| Crystal | Symmetry | Theory | Result |
|---|---|---|---|
| In4BrCl3 | R3 | r²SCAN+rVV10 | volume of the conventional unit cell (hexagonal axes) 709.0 Å³; number of formula units Z 3 |
| triclinic Hg₈Bi | P1̄, No. 2 | DFT (LDA) | volume of the conventional unit cell (Z = 1) 217.3 Å³; volume per atom 24.14 Å³ |
| Pt3CdO6 | Cmmm | DFT-PBEsol | volume of the conventional unit cell 233.6 Å³; number of formula units Z 2 |
| orthorhombic CrGeVAsO₈ | Imm2, No. 44 | DFT-r2SCAN | volume of the conventional unit cell (24 atoms) 229.0 Å³; volume per atom 9.540 Å³ |
| tetragonal Mg₃Sc₄Ru | P4/mmm, No. 123 | DFT-PBEsol | volume of the conventional unit cell 169.7 Å³; number of atoms in the cell 8 |
| Li4Sr3Ge2Sb2 | Immm | r²SCAN+rVV10 | volume of the conventional unit cell 535.5 Å³; number of formula units Z 2; volume per atom 24.34 Å³ |
| K2NiCrSe4 | Fddd | r²SCAN+rVV10 | volume of the conventional unit cell (Z = 8) 1653 Å³ |
| tetragonal Cs₂TiBr₄Cl₂ | I4/mmm, No. 139 | MS1 | volume of the conventional unit cell (18 atoms) 646.4 Å³; volume per atom 35.91 Å³ |
| orthorhombic TiV₂Ir₅ | Pbam, No. 55 | DFT-r2SCAN | volume of the conventional unit cell 226.2 Å³; number of formula units Z 2; volume per atom 14.14 Å³ |
| hexagonal SrCuZn | P6̄2m, No. 189 | DFT-PBEsol | volume of the conventional unit cell (Z = 3) 192.2 Å³ |
| tetragonal SrCo₂BeSi | P4/nmm, No. 129 | DFT-r2SCAN | volume of the conventional unit cell 161.2 Å³; number of formula units Z 2 |
| β-V2O5 | P21/m | r²SCAN+D3(BJ) | volume of the conventional unit cell (14 atoms) 156.4 Å³ |
| orthorhombic Sr₂HfZrO₆ | Amm2, No. 38 | PET-OMat-S (machine-learned potential) | volume of the conventional unit cell 287.8 Å³; number of formula units Z 2; volume per atom 14.39 Å³ |
| tetragonal SrNi₂Si₂ | I4/mmm, No. 139 | MACE-MPA-0 (machine-learned potential) | volume of the conventional unit cell (Z = 2) 169.4 Å³; volume per atom 16.94 Å³ |
| tetragonal Sr₂AlNbO₆ (strontium aluminum niobate) | P4/mmm, No. 123 | DFT-PBEsol | volume of the conventional unit cell 119.5 Å³; number of formula units Z 1 |
| tetragonal Rb₃VO₄ (rubidium orthovanadate) | I4̄2m, No. 121 | DFT-PBEsol | volume of the conventional unit cell 356.2 Å³; number of formula units Z 2 |